* non-crystalline 37Ta2O5–34.2PbO–28.8ZrO2 (mol%): r²SCAN+rVV10 (remark: a learned potential made the glass) vibrational entropy at 300 K 2.75 k_B per atom, energy of zero-point motion 65.2 meV per atom
* cubic AlGaRuCo in F-43m: DFT (r2SCAN) E_above_hull 32 meV per atom, cohesive energy 4.82 eV atom⁻¹, total density of states (TDOS) at EF 0.27 per eV per atom, bare linear specific-heat coefficient γb 2.48 mJ/(mol K²), density 8.50 g/cm3
* orthorhombic FeHfSi in Pnma: DFT (r2SCAN) E_above_hull 0.0 meV per atom, cohesive energy 5.92 eV atom⁻¹, total density of states (TDOS) at EF 0.21 per eV per atom, bare linear specific-heat coefficient γb 1.44 mJ/(mol K²), density 9.75 g/cm3, formation enthalpy with spin-orbit coupling -0.687 eV atom⁻¹
* monoclinic TlNiSe in C2/m, at the lattice parameters of PtTlSe: PBEsol+DMFT coefficient of the T-linear term in the electronic heat capacity 3.288 mJ/(mol K²)
* 1T-palladium diselenide (PdSe2) in P-3m1, ε_[0001] = +1.2%, uniaxial: PBEsol+DMFT coefficient of the T-linear term in the electronic heat capacity 3.093 mJ/(mol K²)
* monoclinic Ni4TiZrHfAs3P in Pm: PBEsol+DMFT coefficient of the T-linear term in the electronic heat capacity 4.41 mJ/(mol K²)
* tetragonal InRbTe2 in I4/mcm: r²SCAN+rVV10 vibrational entropy S_vib at T = 50 K 41.6 J/(mol K), vibrational entropy S_vib at T = 100 K 92.0 J/(mol K), vibrational entropy S_vib at T = 200 K 155.2 J/(mol K), vibrational entropy S_vib at T = 298 K 193.6 J/(mol K), vibrational entropy S_vib at T = 600 K 262.8 J/(mol K), vibrational entropy S_vib at T = 1000 K 313.6 J/(mol K)
* rhombohedral GaTi2N in R-3m, shear strain of +2.25% between the [1-100] and [0001] directions: PBEsol+DMFT coefficient of the T-linear term in the electronic heat capacity 5.232 mJ/(mol K²)
* TiAl3-type Pt3V, -2.4% biaxial strain parallel to (001): PBEsol+DMFT coefficient of the T-linear term in the electronic heat capacity 16.024 mJ/(mol K²)
* orthorhombic CoMnGe in Pnma: DFT (r2SCAN) constant-volume heat capacity at 50 K 14.7 J/(mol K), constant-volume heat capacity at 100 K 40.5 J/(mol K), constant-volume heat capacity at 200 K 62.4 J/(mol K), constant-volume heat capacity at 298 K 68.7 J/(mol K), constant-volume heat capacity at 600 K 73.2 J/(mol K), constant-volume heat capacity at 1000 K 74.4 J/(mol K)
* RhAl2 in Fm-3m: PBEsol+DMFT coefficient of the T-linear term in the electronic heat capacity 3.429 mJ/(mol K²)
* Mg2FeF6 in P42/mnm: r²SCAN+U vibrational entropy S_vib at T = 50 K 8.1 J/(mol K), vibrational entropy S_vib at T = 100 K 38.7 J/(mol K), vibrational entropy S_vib at T = 200 K 117.9 J/(mol K), vibrational entropy S_vib at T = 298 K 185.4 J/(mol K), vibrational entropy S_vib at T = 600 K 326.7 J/(mol K), vibrational entropy S_vib at T = 1000 K 438.3 J/(mol K)
* TiPd2In in Fm-3m: DFT (r2SCAN) softest optical mode frequency at q = 0 (negative if unstable) 89.31 cm⁻¹, coefficient of linear expansion at 300 K averaged over the three principal axes 13.79 ppm/K, macroscopic Grüneisen parameter at 300 K 2.651, isobaric heat capacity at 300 K 101.44 J/(mol K), entropy at 298.15 K 165.04 J/(mol K)
* orthorhombic Ir3CoFe2 in Cmmm: DFT (r2SCAN) E_above_hull 79 meV per atom, cohesive energy 5.97 eV atom⁻¹, total density of states (TDOS) at EF 0.40 per eV per atom, bare linear specific-heat coefficient γb 5.70 mJ/(mol K²), density 15.65 g/cm3, formation enthalpy with spin-orbit coupling -0.060 eV atom⁻¹
* Sr2Pt6AlB in R-3m: DFT (r2SCAN) E_above_hull 72 meV per atom, cohesive energy 5.58 eV atom⁻¹, total density of states (TDOS) at EF 0.32 per eV per atom, bare linear specific-heat coefficient γb 7.5 mJ/(mol K²), density 12.44 g/cm3, formation enthalpy with spin-orbit coupling -0.791 eV atom⁻¹
* orthorhombic Ru2BaSb2 in Fmmm: PBEsol+DMFT coefficient of the T-linear term in the electronic heat capacity 4.550 mJ/(mol K²)
* PtSn4: DFT (r2SCAN) volume change relative to the constituent elements -4.62 %, ΔfH -154.90 kJ/mol, reaction energy for formation from competing phases -3.75 kJ/mol
* Rb2Nb6VCl18 in R-3: r²SCAN+U vibrational entropy S_vib at T = 50 K 92 J/(mol K), vibrational entropy S_vib at T = 100 K 278 J/(mol K), vibrational entropy S_vib at T = 200 K 616 J/(mol K), vibrational entropy S_vib at T = 298 K 853 J/(mol K), vibrational entropy S_vib at T = 600 K 1301 J/(mol K), vibrational entropy S_vib at T = 1000 K 1642 J/(mol K)
* Cu3Zn5 in Cmmm: DFT (r2SCAN) E_above_hull 43 meV per atom, cohesive energy 2.46 eV atom⁻¹, total density of states (TDOS) at EF 0.21 per eV per atom, bare linear specific-heat coefficient γb 3.84 mJ/(mol K²), density 8.41 g/cm3
* orthorhombic Os2NiCaO8 in Cmmm: r²SCAN+U E_above_hull 58 meV per atom, total density of states (TDOS) at EF 0.27 per eV per atom, bare linear specific-heat coefficient γb 7.7 mJ/(mol K²), density 7.24 g/cm3, formation enthalpy with spin-orbit coupling -1.568 eV atom⁻¹
* CsCl-type InRh: DFT (PBEsol) coefficient of linear expansion at 300 K averaged over the three principal axes 11.28 ppm/K, macroscopic Grüneisen parameter at 300 K 2.381, isobaric heat capacity at 300 K 49.82 J/(mol K), entropy at 298.15 K 74.46 J/(mol K)
* trigonal TaSnAlO6 in P321: PET-MAD, harmonic, on a structure that the potential relaxed and DFT didn't upper-to-lower edge frequency ratio of the lowest phonon band gap (machine-learning potential, 1 if no gap) 1.01, zero-point energy from a machine-learned potential 76.8 meV per atom, harmonic lattice entropy at 298 K from ML force field phonons 141.3 J/(mol K)
* monoclinic SnIn4Zn in P2_1/c: DFT (r2SCAN) cohesive energy 2.33 eV atom⁻¹, total density of states (TDOS) at EF 0.40 per eV per atom, bare linear specific-heat coefficient γb 5.64 mJ/(mol K²), density 6.99 g/cm3, formation enthalpy with spin-orbit coupling 0.056 eV atom⁻¹
* monoclinic Y2Ba2S5 in P2_1/m: PET-MAD, harmonic, on a structure that the potential relaxed and DFT didn't upper-to-lower edge frequency ratio of the lowest phonon band gap (machine-learning potential, 1 if no gap) 1, zero-point energy from a machine-learned potential 31.0 meV per atom, harmonic lattice entropy at 298 K from ML force field phonons 312.3 J/(mol K)
* orthorhombic ScCu5O4 in Pmma: PET-MAD, harmonic, at constant volume, on a structure that the potential relaxed and DFT didn't lattice specific heat Cv at 298 K (harmonic phonons, ML potential) 201 J/(mol K)
* NbPt4S6Se4 in P3m1, +0.8% uniaxial strain along [11-20]: PBEsol+DMFT coefficient of the T-linear term in the electronic heat capacity 8.85 mJ/(mol K²)
* tetragonal Sn2CdBeP4 in I-4: DFT (r2SCAN) vibrational entropy S_vib at T = 50 K 25.6 J/(mol K), vibrational entropy S_vib at T = 100 K 71.2 J/(mol K), vibrational entropy S_vib at T = 200 K 155.2 J/(mol K), vibrational entropy S_vib at T = 298 K 220.0 J/(mol K), vibrational entropy S_vib at T = 600 K 349.6 J/(mol K), vibrational entropy S_vib at T = 1000 K 448.8 J/(mol K)
* hexagonal ZnTi4C2As in P-6m2: DFT (r2SCAN) E_above_hull 104 meV per atom, cohesive energy 5.59 eV atom⁻¹, total density of states (TDOS) at EF 0.71 per eV per atom, bare linear specific-heat coefficient γb 13.44 mJ/(mol K²), density 5.47 g/cm3
* amorphous W64Nb36: DFT (r2SCAN) (remark: a learned potential made the glass; some cells are partly ordered) total density of states (TDOS) at EF 0.78 per eV per atom, γ_bare 2.2 ×10⁻⁴ k_B/K per atom
* Ti2GeN in P63/mmc, element: Ge: a learned potential, harmonic, on a structure that the potential relaxed and DFT didn't upper-to-lower edge frequency ratio of the lowest phonon band gap (machine-learning potential, 1 if no gap) 1.04, zero-point energy from a machine-learned potential 58.8 meV per atom, harmonic lattice entropy at 298 K from ML force field phonons 82.8 J/(mol K), MLIP-predicted mean germanium phonon frequency 164 cm⁻¹, one-dimensional root-mean-square displacement of germanium at 298 K (MLIP) 0.075 angstrom
* orthorhombic BiSn2In5 in Pbam: DFT (r2SCAN) cohesive energy 2.55 eV atom⁻¹, total density of states (TDOS) at EF 0.41 per eV per atom, bare linear specific-heat coefficient γb 7.76 mJ/(mol K²), density 7.29 g/cm3, formation enthalpy with spin-orbit coupling 0.055 eV atom⁻¹
* BaCdF4 in Cmc21: a learned potential, harmonic, on a structure that the potential relaxed and DFT didn't upper-to-lower edge frequency ratio of the lowest phonon band gap (machine-learning potential, 1 if no gap) 1, zero-point energy from a machine-learned potential 37.8 meV per atom, harmonic lattice entropy at 298 K from ML force field phonons 191.4 J/(mol K)